First-principles data

crystal; method; remark; result
amorphous C47Si46H7 at 2.418 g/cm³; r2SCAN+rVV10; "a learned potential made the glass; the glass is under strong stress; this method failed its lab check; its conductivities tend to be low"; "κ_AF at 100 K 0.455 W m⁻¹ K⁻¹; κ_AF at 150 K 0.714 W m⁻¹ K⁻¹; κ_AF at 200 K 0.897 W m⁻¹ K⁻¹; κ_AF at 250 K 1.02 W m⁻¹ K⁻¹; κ_AF at 400 K 1.22 W m⁻¹ K⁻¹; κ_AF at 500 K 1.28 W m⁻¹ K⁻¹"
a-Si0.16C0.58N0.14H0.12 (ρ = 2.920 g/cm³); r2SCAN+rVV10; "a learned potential made the glass; the glass is under strong stress; the alloy has partly unmixed; this method failed its lab check; its conductivities tend to be low"; κ_AF at 600 K 1.98 W m⁻¹ K⁻¹
a-Al2O3-GeO2 (molar ratio 66.7:33.3); r2SCAN+rVV10; "a learned potential made the glass; this method failed its lab check; its conductivities tend to be low"; "κ_AF at 100 K 0.502 W m⁻¹ K⁻¹; κ_AF at 150 K 0.780 W m⁻¹ K⁻¹; κ_AF at 200 K 0.993 W m⁻¹ K⁻¹; κ_AF at 250 K 1.15 W m⁻¹ K⁻¹; κ_AF at 400 K 1.42 W m⁻¹ K⁻¹; κ_AF at 500 K 1.50 W m⁻¹ K⁻¹"
a-HfO2-Al2O3-Ta2O5 (molar ratio 73.4:15.8:10.8); r2SCAN+rVV10; "a learned potential made the glass; this method failed its lab check; its conductivities tend to be low"; κ_AF at 600 K 0.989 W m⁻¹ K⁻¹
a-Si0.79Al0.12Zr0.09O0.5N0.96; r2SCAN+rVV10; "a learned potential made the glass; this method failed its lab check; its conductivities tend to be low"; "κ_AF at 100 K 0.443 W m⁻¹ K⁻¹; κ_AF at 150 K 0.700 W m⁻¹ K⁻¹; κ_AF at 200 K 0.897 W m⁻¹ K⁻¹; κ_AF at 250 K 1.05 W m⁻¹ K⁻¹; κ_AF at 400 K 1.31 W m⁻¹ K⁻¹; κ_AF at 500 K 1.40 W m⁻¹ K⁻¹"
a-TiO2-Ta2O5-PbO (molar ratio 77.9:16.3:5.8); r2SCAN+rVV10; "a learned potential made the glass; this method failed its lab check; its conductivities tend to be low"; "κ_AF at 100 K 0.409 W m⁻¹ K⁻¹; κ_AF at 150 K 0.592 W m⁻¹ K⁻¹; κ_AF at 200 K 0.727 W m⁻¹ K⁻¹; κ_AF at 250 K 0.826 W m⁻¹ K⁻¹; κ_AF at 400 K 0.990 W m⁻¹ K⁻¹; κ_AF at 500 K 1.04 W m⁻¹ K⁻¹"
a-HfO2-ZrO2-MgO-Al2O3 (molar ratio 34.8:27:25.8:12.4); r2SCAN+rVV10; "a learned potential made the glass; this method failed its lab check; its conductivities tend to be low"; "κ_AF at 100 K 0.419 W m⁻¹ K⁻¹; κ_AF at 150 K 0.613 W m⁻¹ K⁻¹; κ_AF at 200 K 0.760 W m⁻¹ K⁻¹; κ_AF at 250 K 0.866 W m⁻¹ K⁻¹; κ_AF at 400 K 1.04 W m⁻¹ K⁻¹; κ_AF at 500 K 1.09 W m⁻¹ K⁻¹"
a-SiO2-Al2O3-B2O3-BaO (molar ratio 65:18.7:6.2:10); r2SCAN+rVV10; "a learned potential made the glass; this method failed its lab check; its conductivities tend to be low"; κ_AF at 600 K 1.01 W m⁻¹ K⁻¹
amorphous Al90Si10 oxide; r2SCAN+rVV10; "a learned potential made the glass; this method failed its lab check; its conductivities tend to be low"; "κ_AF at 100 K 0.553 W m⁻¹ K⁻¹; κ_AF at 150 K 0.890 W m⁻¹ K⁻¹; κ_AF at 200 K 1.15 W m⁻¹ K⁻¹; κ_AF at 250 K 1.35 W m⁻¹ K⁻¹; κ_AF at 400 K 1.67 W m⁻¹ K⁻¹; κ_AF at 500 K 1.78 W m⁻¹ K⁻¹"
a-ZnO-In2O3-Ga2O3 (15.5 mol% In2O3 and 13.5 mol% Ga2O3, balance ZnO); r2SCAN+rVV10; "a learned potential made the glass; this method failed its lab check; its conductivities tend to be low"; κ_AF at 600 K 0.830 W m⁻¹ K⁻¹
a-Hf0.54Al0.23Sr0.23O0.66N0.66; r2SCAN+rVV10; "a learned potential made the glass; this method failed its lab check; its conductivities tend to be low"; κ_AF at 600 K 0.753 W m⁻¹ K⁻¹
amorphous Si68Al26Ca6 oxynitride with 45% N; r2SCAN+rVV10; "a learned potential made the glass; this method failed its lab check; its conductivities tend to be low"; "κ_AF at 100 K 0.477 W m⁻¹ K⁻¹; κ_AF at 150 K 0.736 W m⁻¹ K⁻¹; κ_AF at 200 K 0.927 W m⁻¹ K⁻¹; κ_AF at 250 K 1.07 W m⁻¹ K⁻¹; κ_AF at 400 K 1.32 W m⁻¹ K⁻¹; κ_AF at 500 K 1.40 W m⁻¹ K⁻¹"
amorphous Zn53In47 oxide; r2SCAN+rVV10; "a learned potential made the glass; this method failed its lab check; its conductivities tend to be low"; "κ_AF at 100 K 0.463 W m⁻¹ K⁻¹; κ_AF at 150 K 0.595 W m⁻¹ K⁻¹; κ_AF at 200 K 0.684 W m⁻¹ K⁻¹; κ_AF at 250 K 0.743 W m⁻¹ K⁻¹; κ_AF at 400 K 0.830 W m⁻¹ K⁻¹; κ_AF at 500 K 0.855 W m⁻¹ K⁻¹"
a-S58As32Ge10; r2SCAN+rVV10; "a learned potential made the glass; this method failed its lab check; its conductivities tend to be low"; κ_AF at 600 K 0.195 W m⁻¹ K⁻¹
a-Te74Sb26; r2SCAN+rVV10; "a learned potential made the glass; this method failed its lab check; its conductivities tend to be low"; κ_AF at 600 K 0.166 W m⁻¹ K⁻¹
amorphous Sb29Ge23S24Se24; r2SCAN+rVV10; "a learned potential made the glass; this method failed its lab check; its conductivities tend to be low"; "κ_AF at 100 K 0.146 W m⁻¹ K⁻¹; κ_AF at 150 K 0.156 W m⁻¹ K⁻¹; κ_AF at 200 K 0.160 W m⁻¹ K⁻¹; κ_AF at 250 K 0.163 W m⁻¹ K⁻¹; κ_AF at 400 K 0.165 W m⁻¹ K⁻¹; κ_AF at 500 K 0.166 W m⁻¹ K⁻¹"